First-principles data

* ScIrGe (P-62m): DFT (r2SCAN) electrons per atom (filled shells, Ge 4p) 3.1, band centre from the Fermi level (filled shells, Ge 4p) -3.67 eV
* BaRh2P2 (I4/mmm, No. 139): DFT (r2SCAN) mean Bader charge (Ba) 1.30 e, mean Bader charge (Rh) -0.18 e, mean Bader charge (P) -0.47 e
* CrPt6Cu5 (Immm, No. 71): DFT (r2SCAN) shear modulus 74.0 GPa, Young's modulus 199 GPa, Poisson ratio 0.34, density 15.7 g/cm³, hydrostatic bulk modulus 211 GPa, universal anisotropy index 0.81
* rhombohedral Cr2Se3: DFT (r2SCAN) elongation of the equilibrium shape 1, flatness of the equilibrium shape 1.29, mean surface energy of the equilibrium shape 0.67 J/m², formation energy of a 5 nm particle -0.721 eV per atom, sphericity of the equilibrium shape 0.91
* K2Zr(IO3)6 (R-3, No. 148): DFT (r2SCAN) distance to the next valence band 0.14 eV
* InGaN2 (Pmc2_1, No. 26): hybrid DFT (HSE06) complexity factor of the electrons in HSE06 0.9, electron mass in HSE06, in the lightest direction 0.14 mₑ, electron mass in HSE06, in the heaviest direction 0.15 mₑ, least vertical distance from the electrons' band to the next, near its edge, in HSE06 2.85 eV, assured complexity factor of the electrons in HSE06 0.9, assured density-of-states mass of the electrons in HSE06 0.14 mₑ
* Ca2CuIrO6 (P-1, No. 2): r²SCAN+U energy above hull 28 meV/atom, density 6.15 g/cm³, formation energy with spin-orbit coupling -1.889 eV/atom
* Sr3SnN (Cmmm, No. 65): r²SCAN+rVV10 states at the Fermi level 0.076 per eV per atom
* Sc2ZrFe (Cmcm, No. 63): DFT (PBEsol) formation energy -0.11 eV per atom
* CoFe3Ni4 (P4/mmm), +3% shear strain between [100] and [001]: DFT (r2SCAN) magnetic moment 1.65 μB per atom
* titanite-type CaSi2O5: mBJ electron effective mass 0.52 electron masses
* BaSrMgAsP (Cmc21): r²SCAN+rVV10 energy above hull 0.0 meV/atom, cohesive energy 3.79 eV/atom, density 4.03 g/cm³